formula, symmetry, method, cell volume per atom [Å³/atom]
YbIn2O(BO3)2, "C2, monoclinic", r2SCAN, 14.5
TiNb2Si3Ge3, "C2, monoclinic", SevenNet-l3i5 (machine-learned potential), 15.4
ScWB4, "Cmmm, orthorhombic", r2SCAN, 9.9
BiCu7O12, "Im-3, cubic", r2SCAN+U, 9.7
MnRh14Zn, "Amm2, orthorhombic", r2SCAN, 13.7
K3Mg2F7, "I4/mmm, tetragonal", r2SCAN, 13.7
V2S5, C2/c, r2SCAN+D3(BJ), 18.0
PtSn2Bi2Se2, "C2/m, monoclinic", r2SCAN+rVV10, 27.0
BaBiCuTe3, "Cmcm, orthorhombic", vdW-DF3-opt1, 31.0
TaPt5, P-62m, EAM (force field), 15.7
KBaBi, "P-62m, hexagonal", HSE06, 42.9
FrCl4F, C2/m, r2SCAN+rVV10, 33.1